First-principles data

Within DFT-r2SCAN, BiPbO₂I in Cmcm is found to have an energy above hull of 0.0 meV/atom, a cohesive energy of 3.63 eV/atom, a density of 8.35 g/cm³ and a formation energy with spin-orbit coupling of -1.074 eV/atom.
Within r²SCAN+rVV10, cubic FeCo(110) deposited on tetragonal ZnSnAs₂(110) is found to have a shortest distance across of 2.42 Å and an interface dipole of 0.46 eV.
Within r²SCAN+rVV10, SrGe₂P₂ in R-3m is found to have a density of states within about 0.2 eV of the Fermi level of 0.045 states/eV per atom.
Within DFT-HSE06, NO₃MoF₅ in Cm is found to have a theoretical least direct gap of 5.29 eV.